DFT results

When LaNi2Zn4 in P42/mnm, No. 136 is calculated with r²SCAN, the optical reflectivity R at 450 nm is 55 %, the optical reflectivity R at 550 nm is 58 %, the optical reflectivity R at 633 nm is 60 % and the optical reflectivity R at 650 nm is 60 %.
When SbAs2P in P4mm, No. 99 is calculated with r²SCAN, the optical reflectivity R at 450 nm is 75 %, the optical reflectivity R at 550 nm is 77 %, the optical reflectivity R at 633 nm is 78 % and the optical reflectivity R at 650 nm is 77 %.
We ran r²SCAN on CaSc2MgZn4 in R-3m and found that its optical reflectivity R at 450 nm is 49 %, its optical reflectivity R at 550 nm is 51 %, its optical reflectivity R at 633 nm is 51 % and its optical reflectivity R at 650 nm is 51 %.
We ran r²SCAN on Ta4WRu3 in I4/mmm, No. 139 and found that its optical reflectivity R at 450 nm is 60 %, its optical reflectivity R at 550 nm is 57 %, its optical reflectivity R at 633 nm is 55 % and its optical reflectivity R at 650 nm is 54 %.
When Ca2Ni in C2/m, No. 12 is calculated with r2SCAN+rVV10, the optical reflectivity R at 450 nm is 57 %, the optical reflectivity R at 550 nm is 57 %, the optical reflectivity R at 633 nm is 58 % and the optical reflectivity R at 650 nm is 58 %.
We ran r²SCAN on Zr5In2Ge2 in Cmce and found that its optical reflectivity R at 450 nm is 47 %, its optical reflectivity R at 550 nm is 49 %, its optical reflectivity R at 633 nm is 49 % and its optical reflectivity R at 650 nm is 50 %.
We ran r²SCAN on Hf3Sn in P63/mmc, No. 194 and found that its optical reflectivity R at 450 nm is 49 %, its optical reflectivity R at 550 nm is 50 %, its optical reflectivity R at 633 nm is 55 % and its optical reflectivity R at 650 nm is 55 %.
We ran r2SCAN+rVV10 on Pd3AuTe6 in R3, No. 146 and found that its optical reflectivity R at 450 nm is 63 %, its optical reflectivity R at 550 nm is 65 %, its optical reflectivity R at 633 nm is 61 % and its optical reflectivity R at 650 nm is 61 %.
We ran r²SCAN on Hf2GaN in R-3m, No. 166 and found that its optical reflectivity R at 450 nm is 56 %, its optical reflectivity R at 550 nm is 53 %, its optical reflectivity R at 633 nm is 57 % and its optical reflectivity R at 650 nm is 57 %.
When La3P2 in P-3m1, No. 164 is calculated with r2SCAN+rVV10, the optical reflectivity R at 450 nm is 33 %, the optical reflectivity R at 550 nm is 27 %, the optical reflectivity R at 633 nm is 19 % and the optical reflectivity R at 650 nm is 19 %.
We ran r²SCAN on Hf3NiRhAuAl3 in P-6, No. 174 and found that its optical reflectivity R at 450 nm is 51 %, its optical reflectivity R at 550 nm is 54 %, its optical reflectivity R at 633 nm is 57 % and its optical reflectivity R at 650 nm is 57 %.
When SrMg2Pt3 in P6/mmm, No. 191 is calculated with r²SCAN, the optical reflectivity R at 450 nm is 50 %, the optical reflectivity R at 550 nm is 51 %, the optical reflectivity R at 633 nm is 70 % and the optical reflectivity R at 650 nm is 70 %.
We ran r2SCAN+rVV10 on Tm6FeSb2 in P-62m, No. 189 and found that its optical reflectivity R at 450 nm is 39 %, its optical reflectivity R at 550 nm is 42 %, its optical reflectivity R at 633 nm is 42 % and its optical reflectivity R at 650 nm is 43 %.
We ran r²SCAN on Y3PSe2 in Immm, No. 71 and found that its optical reflectivity R at 450 nm is 17 %, its optical reflectivity R at 550 nm is 10 %, its optical reflectivity R at 633 nm is 37 % and its optical reflectivity R at 650 nm is 44 %.
When ScRh2Zn in P4/mmm is calculated with r²SCAN, the optical reflectivity R at 450 nm is 51 %, the optical reflectivity R at 550 nm is 48 %, the optical reflectivity R at 633 nm is 47 % and the optical reflectivity R at 650 nm is 48 %.
When Ag5In2O6 in P-31m, No. 162 is calculated with r²SCAN, the optical reflectivity R at 450 nm is 22 %, the optical reflectivity R at 550 nm is 20 %, the optical reflectivity R at 633 nm is 19 % and the optical reflectivity R at 650 nm is 19 %.